First-principles data

| Crystal | Space group | Theory | Result |
|---|---|---|---|
| KGeH₃ | P2₁/m | r2SCAN | unit cell volume (Z = 2) 167.9 Å³ |
| Y2C | P-3m1 | r2SCAN+SOC | unit cell volume (Z = 1) 70.02 Å³ |
| SnZn₂Ba₂As₄ | C2/m | r2SCAN+rVV10 | unit cell volume (18 atoms) 456.3 Å³ |
| AlGa₃P₄ | P4̄3m | HSE06 | unit cell volume 163.4 Å³; number of formula units Z 1 |
| In₄BP₄As | Imm2 | SCAN | unit cell volume (20 atoms) 456.7 Å³ |
| Heusler InAg₂Li | - | PET-OMat-S (machine-learned potential) | unit cell volume 294.3 Å³; number of formula units Z 4 |
| CuNiLa₂ | P4/mmm | PBEsol | unit cell volume (Z = 1) 88.45 Å³ |
| Hf2Ta3C5 | I4/mmm | MACE-MPA-0 (machine-learned potential) | unit cell volume (20 atoms) 232.9 Å³; volume per atom 11.64 Å³ |
| FeMn₃ | Pmmm | r2SCAN | unit cell volume 52.92 Å³; number of formula units Z 1; volume per atom 13.23 Å³ |
| SnZnO₂ | I4mm | PBE+D3(BJ) | unit cell volume 132.9 Å³; number of atoms in the cell 8; volume per atom 16.62 Å³ |
| SnCaSe₂ | P4/mmm | r2SCAN | unit cell volume (Z = 1) 107.5 Å³; volume per atom 26.87 Å³ |
| Ni₃Pt₃Fe₂ | Cmmm | EAM (force field) | unit cell volume 194.3 Å³; number of atoms in the cell 16; volume per atom 12.14 Å³ |
| Ta₂HfN₂Se₂ | P3̄m1 | r2SCAN | unit cell volume (Z = 1) 109.8 Å³; volume per atom 15.69 Å³ |
| hexagonal ZnSe | - | PBEsol | unit cell volume (Z = 2) 89.47 Å³ |
| AlCo₄Fe₆Mn | Pmma | r2SCAN | unit cell volume 283.2 Å³; number of atoms in the cell 24 |
| Cd₂EuP₂ | P3̄m1 | r2SCAN+D4 | unit cell volume (5 atoms) 114.2 Å³ |